[r²SCAN] Ti(SO4)2 (space group R3): Fröhlich electron-phonon coupling parameter for holes = 11.1, average longitudinal optical (LO) phonon energy = 84 meV
[r²SCAN] intermetallic CrMnRh6 (space group P4/mmm): relative change in magnetic moment per unit volumetric strain, (dM/M)/(dV/V) = 1.09, inverse volume compressibility = 227 GPa
[OFR2] intermetallic Pt8CoAuZn6 (space group Cmmm) (remark: doubtful: it includes the strain energy of another functional's geometry): heat of formation = -0.41 eV atom⁻¹
[r2SCAN+rVV10] BaSrPI (space group R3m): I quadrupolar coupling constant CQ (absolute value) = 26.2 MHz, highest-frequency I NQR line = 7.86 MHz
[r2SCAN+U] thallium copper nickel chloride (Tl2CuNiCl6) (space group I4/mmm): E_hull = 39 meV atom⁻¹, crystallographic density Dx = 5.29 g cm⁻³, E_form (SOC) = -0.943 eV atom⁻¹
[r2SCAN+rVV10] Be2GeSiN4 (space group I-4): cell volume per atom = 8.7 Å³ per atom
[r2SCAN with spin–orbit coupling] Ca5SeS4 (space group C2/m), electrons in the conduction band: Seebeck coefficient S at T = 600 K and doping concentration 1e+18 cm⁻³ = -592 μV K⁻¹, Seebeck coefficient S at T = 600 K and doping concentration 1e+19 cm⁻³ = -394 μV K⁻¹, Seebeck coefficient S at T = 600 K and doping concentration 1e+20 cm⁻³ = -205 μV K⁻¹, Seebeck coefficient S at T = 600 K and doping concentration 1e+21 cm⁻³ = -65 μV K⁻¹
[HSE] Cu2HgGeSe2S2 (space group C2): theoretical VBM–CBM gap = 0.75 eV
[SevenNet-0 (machine-learned potential)] tantalum ruthenium silicide (TaRu5Si4) (space group P4/mmm), +1.5% isotropic strain within the (110) plane: cell volume per atom = 13.5 Å³ per atom
[r²SCAN] intermetallic ThIn (space group Pbcm): electron occupation of the 6d subshell per thorium atom = 2.9, band center ε_6d − EF of occupied Th states = -1.57 eV, electron occupation of the 5f subshell per thorium atom = 0.3, band center ε_5f − EF of occupied Th states = -0.98 eV, electron occupation of the 5s subshell per indium atom = 1.1, band center ε_5s − EF of occupied In states = -5.38 eV
[r2SCAN+U+rVV10] silver iron iodide (Ag2FeI4) (space group I-42m): maximum spin moment within an atomic sphere = 3.60 Bohr magnetons
[r2SCAN+rVV10] gold tin sulfide (AuSnS2) (space group R-3m): spectral position of the reflectivity minimum = 470 nm, reflectance R(λ_dip) = 23 %
[r²SCAN] barium lanthanum palladium arsenide (BaLaPd2As2) (space group P-3m1) (remark: metallic, and in good metals electrons carry most of the heat): Wiedemann–Franz estimate of κe at T = 300 K = 29 W/(m·K), B/G = 2.29, longitudinal speed of sound = 4.15 km s⁻¹, transverse sound velocity = 2.18 km s⁻¹, mean sound speed = 2.44 km s⁻¹, Debye temperature (ΘD) = 250 K, κL,min = 0.56 W/(m·K)
[r²SCAN] calcium iridium gallium silicide (CaIr2GaSi) (space group P4/nmm): interband part of Im ε(ω) at a photon energy of 0.5 eV = 34, interband part of Im ε(ω) at a photon energy of 0.75 eV = 49, interband part of Im ε(ω) at a photon energy of 1 eV = 37, interband part of Im ε(ω) at a photon energy of 1.25 eV = 27, interband part of Im ε(ω) at a photon energy of 1.5 eV = 22, interband part of Im ε(ω) at a photon energy of 2 eV = 21
[HSE] monoclinic HfO2 (space group P21/c), Ca-for-Hf substitution adjacent to a F-for-O substitution: metastable (0/-1) CTL above the VBM = 0.69 eV, metastable (0/-1) CTL below the CBM = 5.00 eV
[r²SCAN] silver gallium aluminum sulfide (Ag2GaAlS4) (space group I-4), temp. 300 K: κph = 0.92 W/(m·K), lattice thermal conductivity κl in the absence of isotopic disorder = 0.93 W/(m·K), lattice thermal conductivity including grain-boundary scattering (100 nm grains) = 0.74 W/(m·K), lattice contribution to the thermal diffusivity = 0.53 mm²/s, isochoric heat capacity per unit volume = 1.73 MJ/(m³ K), heat-capacity-weighted anharmonic linewidth (% of frequency) = 3.8
[r2SCAN with spin–orbit coupling] Ca3Ga3SbSi2O14 (space group P321): magnitude of the valence-band spin splitting = 7 meV, valence-band spin-splitting coefficient α = 0.07 eV Å, spin-splitting energy ΔE (CB) = 0.00 meV
[r2SCAN+U] K2Mn(SO4)2·2H2O (space group P-1): net spin moment = 0.00 μ_B/atom
[r²SCAN] Y4PdGe8 (space group Pmm2): electron occupation of the 4d subshell per yttrium atom = 2.1, band center ε_4d − EF of occupied Y states = -2.46 eV, electron occupation of the 4d subshell per palladium atom = 9.2, band center ε_4d − EF of occupied Pd states = -3.96 eV, electron occupation of the 4s subshell per germanium atom = 1.4, band center ε_4s − EF of occupied Ge states = -8.37 eV
[r²SCAN] LaCeMg2Hg4 (space group R-3m): cell volume per atom = 24.9 Å³ per atom
[HSE] Sr2YBiCu2O7 (space group Ima2): theoretical minimum direct band gap = 2.19 eV, bandgap calculated with spin–orbit coupling (SOC) = 2.15 eV
[r2SCAN+rVV10] Na(110)/CrO2(110) interface, lattice match 3: work of separation W_sep = 2.64 J/m2, shortest film–substrate distance = 2.16 Å, junction contact potential = -3.17 eV
[r²SCAN] scandium molybdenum carbide (Sc2Mo2C3) (space group C2/m): Sc-site Vzz = -3.36 ×10²¹ V/m², (Vxx − Vyy)/Vzz at the Sc site = 0.46, Sc quadrupolar coupling constant CQ (absolute value) = 17.9 MHz, highest-frequency Sc NQR line = 3.75 MHz, Mo-site Vzz = -11.3 ×10²¹ V/m², (Vxx − Vyy)/Vzz at the Mo site = 0.30
[r2SCAN+rVV10] Ta2SeS3 (space group P-6m2): average Bader volume of Ta = 12.9 Å^3, average Bader volume of Se = 25.4 Å^3, average Bader volume of S = 23.6 Å^3